Compound & Symmetry & Functional & r2SCAN saturation magnetization μ_0M_s [T] \\
\hline
Ta₄MoFe & P4/mmm & r2SCAN & 0.00 \\
MnFeO3 & Cc & r2SCAN & 0.00 \\